Calculations on ZrNbTiN₃ in P3̄m1 with DFT-HSE06 yield a density of states within about 0.4 eV of the Fermi level of 0.211 states/eV per atom.

Calculations on Fe₂TlSnO₆ in R3 with mBEEF yield a density of states within about 0.4 eV of the Fermi level of 0.391 states/eV per atom, a spin polarisation near the Fermi level of -26.58 % and a largest spin moment on one atom of 4.002 μB.

Calculations on Ga substituting for Zn (site 2 of 3) in Sr2Zn4InAl3 in C222 (1 in 12) with DFT-PBEsol yield a density of states within about 0.4 eV of the Fermi level of 0.355 states/eV per atom.

Calculations on a neutral Pt vacancy (next to 9 Pt and 3 Ru) in Ru₃RhPt₂ in P3m1 (54-atom cell) with r²SCAN+D3(BJ) yield a density of states within about 0.4 eV of the Fermi level of 0.991 states/eV per atom.

With MS-B86bl, we obtain for a neutral Zr interstitial in Zr₅AlSn₂ in C2/c (32-atom cell) a density of states within about 0.4 eV of the Fermi level of 0.802 states/eV per atom.

With rMS-RPBEl, we obtain for YWO4 in I41/a (at 6 GPa) a density of states within about 0.4 eV of the Fermi level of 0.574 states/eV per atom.

Calculations on an Au dopant on a Pt site in Mg₂PtPd in Cmmm (1 in 8) with DFT-PBEsol yield a density of states within about 0.4 eV of the Fermi level of 0.258 states/eV per atom.

With GFN1-xTB (tight binding), we obtain for a neutral Si-on-Ge antisite defect (site 4 of 7) in Ge₇Si₄C in Cm (36-atom cell) a density of states within about 0.4 eV of the Fermi level of 0.139 states/eV per atom.

Calculations on a Sn dopant on a Si site (9-fold site) in hexagonal ScRuSi (1 in 9) with HSE03 yield a density of states within about 0.4 eV of the Fermi level of 0.177 states/eV per atom.

With DFT (LDA), we obtain for Sc2Co9Ga in P4/mmm a density of states within about 0.4 eV of the Fermi level of 1.655 states/eV per atom, a spin polarisation near the Fermi level of -20.96 % and a largest spin moment on one atom of 0.890 μB.

Calculations on a neutral As vacancy (site 2 of 4) in Ta3MoAs4P4 in Cm (36-atom cell) with DFT-r2SCAN yield a density of states within about 0.4 eV of the Fermi level of 0.218 states/eV per atom.

With DFT-HSE06, we obtain for Co₂B in I4/mcm a density of states within about 0.4 eV of the Fermi level of 0.230 states/eV per atom, a spin polarisation near the Fermi level of -27.14 %, a shear modulus (Hill average) of 127.6 GPa, a Young's modulus (Hill average) of 329.6 GPa, an elastic constant C11 of 463.6 GPa and an elastic constant C12 of 161.3 GPa.

With DFT-PBEsol, we obtain for ordered Mo₀.₅W₀.₅Pt₅ in C2/m a density of states within about 0.4 eV of the Fermi level of 0.968 states/eV per atom, a shear modulus (Hill average) of 103.5 GPa, a Young's modulus (Hill average) of 277.7 GPa, a highest zone-centre vibration of the computed cell of 193.5 cm⁻¹, an energy of mixing from WPt5 and MoPt5 in the Cmmm structure of -0.393 meV/atom and a Poisson's ratio (Hill average) of 0.341.

Calculations on UIn3 in Pm-3m with PBEsol+SOC yield a density of states within about 0.4 eV of the Fermi level of 1.434 states/eV per atom, a largest spin moment on one atom of 2.158 μB and a largest orbital moment on one atom, in size of 2.465 μB. Measurements on it find an ordered moment of 1 μB (AuCu3 type, for U, neutron diffraction or Mössbauer).

With WC, we obtain for A15 Nb3Pt in Pm-3n a density of states within about 0.4 eV of the Fermi level of 1.112 states/eV per atom.

With DFT (LDA), we obtain for a neutral Zn vacancy in CaAgZn₄ in F4̄3m (24-atom cell) (remark: doubtful) a density of states within about 0.4 eV of the Fermi level of 0.356 states/eV per atom.